DFT results

crystal, symmetry, system, method, remark, result
Nb5In3, Cmmm, -, PBEsol, -, lowest optical phonon at the zone centre (negative if imaginary) 104.6 cm⁻¹
melt-quenched amorphous Mg0.52Al0.35Si0.13O1.305, -, -, a learned potential, -, density 2.839 g/cm³; number density 84.545 atoms/nm³; mean coordination of the cations 4.499
Ni2PtP, Cmcm, -, r2SCAN, -, elastic constant (C11) 307 GPa; elastic constant (C12) 198 GPa; elastic constant (C13) 182 GPa; elastic constant (C22) 343 GPa; elastic constant (C23) 183 GPa; elastic constant (C33) 311 GPa
Fe5Sn, Cmmm, -, r2SCAN, -, width of hyperbolic range 0.00 eV; mean interband ε2 from 800 to 2500 nm 26
C2H2BrN3Zn, P21/c, -, r2SCAN+rVV10, -, hole density of states mass 11 m_e; effective density of valence states at 300 K 8.6e+20 per cm³; distance to the next valence band 0.00 eV
(001)-oriented ordered SnS0.2Se0.8 surface, I4/mmm, 14.8 Å thick layer, r2SCAN, -, calculated smallest direct gap 0.204 eV
ordered ScMg0.5Zn0.5Rh2, R-3m, -, r2SCAN, -, "electrons per atom (filled shells, Sc 3d) 1.8; band centre from the Fermi level (filled shells, Sc 3d) -2.43 eV; electrons per atom (filled shells, Rh 4d) 8.6; band centre from the Fermi level (filled shells, Rh 4d) -2.20 eV; electrons per atom (filled shells, Zn 3d) 10; band centre from the Fermi level (filled shells, Zn 3d) -6.77 eV"
CrMnAsF, P42/nmc, -, r2SCAN+rVV10, -, density 5.56 g/cm³; energy above competing phases 86 meV/atom; cohesive energy 4.02 eV/atom; states at Fermi level 0.07 per eV per atom
URu3B2, P6/mmm, -, r2SCAN, -, strongest Raman line 587 cm-1
1L MoTe2/Ag(111), -, -, r2SCAN+rVV10, -, unrelaxed work of separation 0.785 J/m²; spacing 2.81 Å; work function of the contact 4.30 eV
KTP-type KSnO(PO4), -, "K self-interstitial (K_i), Δμ at the growth limit of lowest defect ΔHf", r2SCAN with HSE06 band edges, further charges may be stable, formation energy with Fermi level in mid gap -0.22 eV
K2TaBr6, Fm-3m, "uniaxial ε_[110] = +2.4%, ε⊥ = 0", r2SCAN, -, "density of states within about 0.2 eV of the Fermi level 1.002 states/eV per atom; energy relative to the unstrained cell 1.484 meV/atom; uniaxial stress, positive in tension 0.533 GPa"
Ag2RhV2Se6, P-1, -, r2SCAN shifted to the HSE06 gap, -, refractive index at 589 nm (at 29° from b) 3.61; refractive index at 589 nm (at 14° from c) 3.63; refractive index at 589 nm (at 47° from a) 4.75
Pd4Cu5Ge, P-1, -, r2SCAN, -, bulk modulus 169 GPa
HfPt2S6, R-3, "freestanding sheet, N = 3 layers", rVV10, -, cleavage energy 0.42 J/m²
Sc8P3NS3, R-3m, -, r2SCAN, -, mean interband ε2 from 800 to 2500 nm 15